- MoAl in R3̄m, no. 166: SCAN+rVV10 unit cell volume (hexagonal axes, Z = 3) 91.83 Å³
- TlCsClI in P4mm, no. 99: PET-MAD-S 1.6 (machine-learned potential) unit-cell volume 183.6 Å³, number of formula units Z 1, volume per atom 45.91 Å³
- Zr₅Sc₂O₁₃ in R3, no. 146: HSE06 hybrid DFT volume of the conventional unit cell (hexagonal axes) 1360 Å³, number of atoms in the cell 120
- Zr4GaGeC2 in P-6m2: r2SCAN meta-GGA conventional cell volume (Z = 1) 134.3 Å³
- WNa₅SbSe₂S₆ in P2, no. 3: r2SCAN meta-GGA cell volume V (30 atoms) 780.6 Å³
- rock salt potassium fluoride: DFT-LDA unit cell volume 137.6 Å³, number of formula units Z 4
- orthorhombic indium orthovanadate: HSE06 hybrid DFT unit cell volume (Z = 4) 326.9 Å³
- CePtAl2 in Cmcm: r2SCAN meta-GGA unit cell volume (Z = 4) 332.0 Å³
- AgAuS in Fddd: DFT (PBEsol) unit cell volume 967.1 Å³, number of atoms in the cell 48
- Ga₂Te₄Se in C2/m, no. 12: SCAN+rVV10 (remark: doubtful: the cell isn't fully relaxed) unit cell volume (14 atoms) 425.5 Å³, volume per atom 30.39 Å³
- BiIn₂Cu₃ in Amm2, no. 38: DFT (PBEsol) unit cell volume 227.6 Å³, number of formula units Z 2
- TiHf₂Ge₂ in C2/m, no. 12: MACE-MPA-0 (machine-learned potential) conventional cell volume 363.0 Å³, number of atoms in the cell 20
- YAgRb₂Cl₆ in Fm3̄m, no. 225: r2SCAN+rVV10 conventional cell volume (Z = 4) 1174 Å³
- CsKNb2O6 in R3m: r2SCAN+D3(BJ)-ATM cell volume V (hexagonal axes) 419.3 Å³, number of formula units Z 3
- AlGa₂P₂Sb in Imm2, no. 44: PET-MAD-S 1.6 (machine-learned potential) unit cell volume 275.9 Å³, number of formula units Z 2
- Sn₂Sr in P3̄m1, no. 164: r2SCAN meta-GGA cell volume (3 atoms) 99.33 Å³
- Pd₁₃Rh₂ in P3̄m1, no. 164: DFT (PBEsol) unit cell volume 215.9 Å³, number of atoms in the cell 15
- potassium monoferrite in I4̄2d, no. 122: r2SCAN+U+rVV10 unit cell volume 247.2 Å³, number of atoms in the cell 16
- CuPd₈Te₂ in Immm, no. 71: r2SCAN meta-GGA unit cell volume 362.6 Å³, number of formula units Z 2
- ScCaSi in I4/mmm, no. 139: r2SCAN meta-GGA conventional cell volume (12 atoms) 293.4 Å³, volume per atom 24.45 Å³
- Ag₅Sr in P6/mmm, no. 191: PET-OMat-S (machine-learned potential) unit cell volume (Z = 1) 134.2 Å³, volume per atom 22.36 Å³
- AuLi₂P in Cmcm, no. 63: DFT (PBE) unit-cell volume (16 atoms) 271.5 Å³
- calcium difluoride in Fm3̄m, no. 225: PBE+D3 unit cell volume (Z = 4) 165.5 Å³
- Hf₂YN₃ in P3̄m1, no. 164: r2SCAN+D3(BJ)-ATM volume of the conventional unit cell (Z = 1) 74.09 Å³